Computed values

With DFT (PBEsol), we obtain for eta-Mo3Mn3C a magnetic moment per formula unit of 0.86 μB.
With DFT (PBE), we obtain for Ba2ZnOsO6 [Fm-3m] a magnetic moment per formula unit of 2.00 μB.
With r2SCAN meta-GGA, we obtain for LiY3SiS7 [P63] a magnetic moment per formula unit of 0.00 μB.
Calculations on FeZr(BO3)2 [R-3] with DFT (PBE) yield a magnetic moment per formula unit of 0.00 μB.
Calculations on InAlP2 [I-42d] with r2SCAN+rVV10 yield a magnetic moment per formula unit of 0.00 μB.
With r2SCAN meta-GGA, we obtain for MnSc2GaO6 [P-6m2] a magnetic moment per formula unit of 0.00 μB.
Calculations on La2SbTe3 [P4/nmm] with r2SCAN+rVV10 yield a magnetic moment per formula unit of 0.00 μB.
Calculations on FeGaReO6 [P-421m] with r2SCAN+rVV10 yield a magnetic moment per formula unit of 0.00 μB.
Calculations on Mn2Fe5 [P-1] with r2SCAN meta-GGA yield a magnetic moment per formula unit of 12.85 μB.
Calculations on Ti2CoGa3 [P63/mmc] with HISS yield a magnetic moment per formula unit of 3.56 μB.
Calculations on MnB [Cmcm] with WC yield a magnetic moment per formula unit of 1.57 μB.
With DFT (PBE), we obtain for K4CaSb2 [R-3m] a magnetic moment per formula unit of 0.00 μB.
Calculations on CoTcO3 [P1] with r2SCAN meta-GGA yield a magnetic moment per formula unit of 0.00 μB.
Calculations on CuIn2AsTe2 [I-4m2] with HSE06 hybrid DFT yield a magnetic moment per formula unit of 0.00 μB.
With r2SCAN+rVV10, we obtain for NaTlSb2S4 [C2] a magnetic moment per formula unit of 0.00 μB.
With HSE06 hybrid DFT, we obtain for strontium orthotellurate [P21/c] a magnetic moment per formula unit of 0.00 μB.